Calculated properties

monoclinic Hf₃Cu₂Ga₄ (space group C2/m, no. 12); r2SCAN; Re(ε) at 633 nm 3.8; imaginary permittivity ε″ at 633 nm 18
orthorhombic Ta₂C (space group Pnnm, no. 58); r2SCAN; Re(ε) at 633 nm 4.7; imaginary permittivity ε″ at 633 nm 20